Computed values

CuI2Cl (P21/m) was studied in r²SCAN, where its unit cell volume (Z = 2) equals 245.3 Å³ and its volume per atom equals 30.66 Å³. Within r2SCAN+rVV10, Sn5Te6 (R-3m, rhombohedral) is found to have a conventional cell volume (hexagonal axes) of 1050 Å³, a number of atoms in the cell of 33 and a volume per atom of 31.81 Å³. MgHf2O5 (Cmcm, orthorhombic) was studied in PET-OMat-S (machine-learned potential), where its volume of the unit cell equals 430.7 Å³ and its number of atoms in the cell equals 32. Within PET-OMat-S (machine-learned potential), Ba2PdLi3Ga4 (P-4m2, tetragonal) is found to have a cell volume V of 236.9 Å³ and a number of formula units Z of 1. Within GGA-PBEsol, half-Heusler MgCuSb is found to have a unit cell volume of 234.3 Å³ and a number of atoms in the cell of 12. Within r2SCAN+rVV10, palladium monocarbide (P3, trigonal) is found to have a cell volume of 788.7 Å³ and a number of formula units Z of 33. Ca7YPd8 (Pmm2, orthorhombic) was studied in r²SCAN, where its unit cell volume (16 atoms) equals 368.0 Å³ and its volume per atom equals 23.00 Å³. Within r²SCAN, MgTlAs (P21/m) is found to have a unit-cell volume (6 atoms) of 153.7 Å³. Ba4CuZn (P4/mmm, tetragonal) was studied in GGA-PBEsol, where its unit-cell volume (Z = 1) equals 231.0 Å³. NaMoRe2O6 (P-1, triclinic) was studied in r²SCAN, where its unit cell volume equals 468.4 Å³ and its number of atoms in the cell equals 40. Within SCAN, ordered Sn0.375Ge0.625 (Cm, monoclinic) is found to have a volume of the unit cell of 437.7 Å³ and a number of atoms in the cell of 16. Ag2PdGeO4 (I-4m2, tetragonal) was studied in GGA-PBEsol, where its conventional cell volume equals 192.1 Å³, its number of formula units Z equals 2 and its volume per atom equals 12.01 Å³. Within GGA-PBE, Zr2CO (R-3m, rhombohedral) is found to have a unit-cell volume (hexagonal axes, Z = 3) of 152.8 Å³. Within GGA-PBEsol, Ti2Ru (P-3m1, trigonal) is found to have a conventional cell volume (6 atoms) of 88.42 Å³. Within r²SCAN, ordered W0.375Mo0.625N (C2/m, monoclinic) (remark: doubtful: the cells may differ in a second way, such as a distortion that only some of them made, so their differences needn't come from the stated change) is found to have a unit cell volume (32 atoms) of 321.4 Å³. Within PET-OMat-S (machine-learned potential), Zr2Pd3Si (R-3m) is found to have a conventional cell volume (hexagonal axes, 18 atoms) of 304.1 Å³.